According to r²SCAN, In2O6SnZn in No. 146 has a lowest phonon frequency ω_min across Γ (acoustic modes excluded) and the cell-doubling q-points from r2SCAN of 83 cm^-1. At the r²SCAN level, AlInO4Zn in No. 63 shows a lowest phonon frequency ω_min across Γ (acoustic modes excluded) and the cell-doubling q-points from r2SCAN of 67 cm^-1.